Calculated properties

crystal	symmetry	functional	result
F5Mn3O	C2/m	r2SCAN+U	conventional cell volume 449.6 Å³; number of formula units Z 4; volume per atom 12.49 Å³
CdSiO3	R-3	PET-OMat-S (machine-learned potential)	conventional cell volume (hexagonal axes) 323.6 Å³; number of formula units Z 6; volume per atom 10.79 Å³
Al5InSb6	C222	r²SCAN	conventional cell volume 727.8 Å³; number of formula units Z 2
Ga5NAs4	I-4m2	r2SCAN+D4+SOC	conventional cell volume 395.5 Å³; number of formula units Z 2